DFT (r2SCAN) predicts that MnFeAl in P4/nmm, No. 129 has a ρλ along the worst axis of 25.9 ×10⁻¹⁶ Ω m².
DFT (PBEsol) predicts that ordered ZnSn0.5Si0.5N2 in I-4, No. 82 ((001) biaxial strain, ε = -2%) has a computed minimum direct band gap of 1.530 eV.
DFT (r2SCAN) predicts that BaGaAsO in P63mc, No. 186 (temperature: 600 K) has a frequency at which the normalised accumulated lattice thermal conductivity reaches 50% of 55 cm⁻¹ and a frequency at which the normalised accumulated lattice thermal conductivity reaches 90% of 129 cm⁻¹.
DFT (r2SCAN) predicts that ScCo2P2 in P4/nmm, No. 129 has an interband ε2 at 0.5 eV of 33, an interband ε2 at 0.75 eV of 25, an interband ε2 at 1 eV of 17, an interband ε2 at 1.25 eV of 19, an interband ε2 at 1.5 eV of 17 and an interband ε2 at 2 eV of 16.
r2SCAN+rVV10 predicts that SrBi2Se4 in R-3m, No. 166 (temperature: 300 K) has a frequency at which the normalised accumulated lattice thermal conductivity reaches 50% of 34 cm⁻¹ and a frequency at which the normalised accumulated lattice thermal conductivity reaches 90% of 106 cm⁻¹.
DFT (r2SCAN) gives LaPd2Si in Cmcm, No. 63 an abs(CQ) for Pd of 77.4 MHz, a Pd NQR frequency ν_NQR (highest line) of 21.7 MHz, a Vzz(Si) of -0.81 ×10²¹ V/m² and a (Vxx − Vyy)/Vzz at the Si site of 0.69.
DFT (r2SCAN) gives t-CPPD (Ca2P2O7·2H2O) a strongest infrared line wavenumber of 3441 cm⁻¹, an intensity of the strongest IR band of 1552 km/mol, a summed IR intensity ΣI_IR of 12959 km/mol and a highest polar longitudinal optical phonon frequency of 3493 cm⁻¹.
r2SCAN+rVV10 gives FeNi(101) deposited on Re(0001) a work of separation of 4.90 J/m2, a shortest nearest-neighbour distance across the interface of 2.37 angstrom and a Φ(FeNi) − Φ(Re) of 0.0316 eV.
DFT (r2SCAN) predicts that Ni2Ge3 in Pnma, No. 62 has a ΔEf of -0.1 eV/atom.
r2SCAN+rVV10 gives Sr4Mg3NiO4 in P-4m2, No. 115 a ΔEf of -1.9 eV/atom.
r2SCAN+rVV10 gives Mo2TeSe3 in P3m1 (at 600 K) a κL,a of 19 W/m-K, a lattice contribution to the b-axis thermal conductivity of 19 W/m-K and a c-axis lattice thermal conductivity of 0.88 W/m-K.
MACE-MPA-0 (machine-learned potential) gives Bi2RuNiO6 in P4/mmm a lowest q = 0 optical phonon frequency ν_opt (minus sign if imaginary) of -292.2 cm⁻¹.
r2SCAN with HSE06 band edges predicts that In on Mo's site in LiInMo3O8 in P3m1 (remark: further charges may be stable) has a ZPL position for hole capture by a center of charge -1 of 2.01 eV, a Franck-Condon shift dFC for capture of a hole by a center of charge -1 of 0.60 eV, a ⟨ħω⟩ (h⁺ capture, initial q = -1) of 69 meV and a peak emission energy Eem for hole capture at charge -1 (if radiative) of 1.41 eV.
hybrid DFT (HSE06) gives Rb2LiAlF6 in Fm-3m, No. 225 a computed smallest valence-to-conduction band separation at the same k-point of 9.95 eV and a computed fundamental gap including spin–orbit effects of 9.93 eV.
r2SCAN+rVV10 with HSE06 band edges predicts that a substitutional Fe impurity at the Mg site in AgMg2InSe4 in I-42m, No. 121 has an unpaired-spin count for q = +1 of 5 and an unpaired-spin count for q = 0 of 4.
DFT (r2SCAN) gives ZnGaAlSe4 in I-4, No. 82 an elastic shear modulus of 27.3 GPa, a Young's modulus of 68.1 GPa, a Poisson's ratio ν of 0.24, a mass per unit volume of 4.68 g/cm³, a bulk modulus B of 44.3 GPa and a universal elastic anisotropy (AU) of 0.84.